Simulation summary

Crystal, Space group, Method, Phonon energy at which the cumulative resistivity at 77 K reaches 50% of its total [meV]
ErNiGa4, "Cmcm, No. 63", DFT (r2SCAN), 11
HfZr3N, "Pm-3m, No. 221", DFT (r2SCAN), 14